| Crystal | Space group | System | Theory | Remark | Result |
|---|---|---|---|---|---|
| hexagonal MgCrN2 | #194 | - | r2SCAN | - | electron effective mass mn* (density of states) 2.9 m_0; effective DOS Nc (T = 300 K) 1.3e+20 cm⁻³; CB1–CB2 separation within the CBM spin channel 0.00 eV; effective mass of a hole (m*h) 1.3 m_0; valence band DOS mass 1.5 m_0; effective density of states at the valence band edge at room temperature 4.6e+19 cm⁻³ |
| FeSc2SnO6 | P1 | at 600 K | r2SCAN+U | - | lattice thermal conductivity (kL) 4.2 W/(m·K); isotopically pure κph 4.2 W/(m·K); phonon thermal conductivity κph in grains of size 100 nm 3.2 W/(m·K); lattice heat diffusivity 1.3 mm²/s; heat capacity at constant volume (Cv) 3.30 MJ/(m³ K); anharmonic phonon linewidth as a percentage of phonon frequency (weighted by heat capacity) 3.9 |
| Ir2CuZn3 | Cmmm | - | PET-OMAD-S (machine-learned potential) | - | average volume per atom 13.1 A^3/atom |
| orthorhombic MgHgTe2 | #31 | - | r2SCAN + SOC | The undoped crystal's own electrons and holes change the coefficient by 10 μV/K or more up to 10¹⁸ per cm³ at 900 K, and the second set's often at heavier doping and lower temperature too. Those values hang on the gap, and on giving electrons and holes the same relaxation time. r2SCAN usually makes a gap too narrow. HSE06 gives these bands a gap of 1.14 eV | equilibrium electron-hole pair density of the undoped crystal at 600 K 4e+15 cm⁻³; equilibrium electron-hole pair density of the undoped crystal at 900 K 1.3e+17 cm⁻³ |
| tetragonal Fr2TlFeO4 | #82 | 57Fe Mössbauer effect | r2SCAN | - | Fe isomer shift relative to α-Fe 0.29 mm/s; Mössbauer quadrupole splitting of iron 0.32 mm/s; Vzz(Fe) 1.93 ×10²¹ V/m²; Fe quadrupolar asymmetry parameter ηQ 0.00; m_spin(Fe, atomic sphere) 3.60 μB |
| YCo2GeSi | I4mm | - | r2SCAN | - | DOS at the Fermi level 0.44 per eV per atom |
| X1-gadolinium oxyorthosilicate | - | - | r2SCAN | - | energy separation to the next valence band of the same spin 0.00 eV |
| monoclinic BaB2Br8 | #15 | - | r2SCAN+rVV10 | - | Ba 5p electron count per atom (filled states) 6.0; VBM-referenced center of mass of the occupied Ba 5p partial DOS -11.84 eV; B 2p electron count per atom (filled states) 2.2; Br 4p electron count per atom (filled states) 5.3; VBM-referenced center of mass of the occupied Br 4p partial DOS -1.79 eV |
| monoclinic MgZn3Se2Te2 | #8 | - | HSE06 | - | ⟨d⟩ from the Mg site to its 4 NNs 2.646 angstrom |
| orthorhombic Zr2AuZn | #25 | - | HSE12s+SOC | - | calculated bandgap 0.00 eV |
| orthorhombic Y4PdSn8 | #25 | - | r2SCAN | - | hyperbolic bandwidth 0.00 eV; average interband ε₂ between 800 and 2500 nm 38 |
| orthorhombic Nb3V2Ge | #65 | - | BLYP | - | DOS near EF (about ±0.4 eV) 1.042 states/eV per atom |
| trigonal boron monoselenide | #164 | - | rev-vdW-DF2 | without LO-TO splitting | highest optical phonon frequency at Γ 1027 cm-1 |
| BiAlO3 | Pmc21 | - | r2SCAN | - | abs(CQ) for Al 4.61 MHz; highest zero-field quadrupole resonance frequency of the Al nuclei 1.38 MHz |
| hexagonal Y2Ni12P7 | #174 | chlorine on the phosphorus site (3-fold site), 1/14 substitution | HSE06 | doubtful: it includes the strain energy of another functional's geometry | ΔE_sub 1.61 eV |
| orthorhombic Fe2HfIn | #51 | - | r2SCAN | - | Fermi-level density of states g(EF) in the presence of SOC 0.53 per eV per atom |